Formula; Symmetry; Theory; Remark; Result
In0.4375Al0.5625As0.25P0.75/In0.0625Ga0.9375As0.4375P0.5625 interface, strained to GaAs (001); -; HSE06 + SOC; -; "conduction band offset (In0.0625Ga0.9375As0.4375P0.5625 relative to In0.4375Al0.5625As0.25P0.75) 0.0505 eV; valence band offset (In0.4375Al0.5625As0.25P0.75 relative to In0.0625Ga0.9375As0.4375P0.5625) -0.429 eV; calculated E_g(In0.4375Al0.5625As0.25P0.75) 2.08 eV; calculated E_g(In0.0625Ga0.9375As0.4375P0.5625) 1.70 eV"
elpasolite YNaCs2Cl6; -; r²SCAN and r²SCAN+rVV10; -; frequency of the highest polar LO mode 314 cm^-1
amorphous Ge34S66; -; r²SCAN with HSE06's shift; "a learned potential made the glass; this method failed a lab check: Tauc gap, between like materials"; calculated Tauc optical gap 2.422 eV
ZnMg2La; Cmcm; DFT (r2SCAN); -; "CIELAB lightness L* 88; color coordinate a* -3; b* value 0.00; colour coordinate C* (CIELAB) 3"